Calculations on Hf3Cr3As2P (space group #174) with r²SCAN yield a cell volume V of 134.6 Å³ and a number of formula units Z of 1.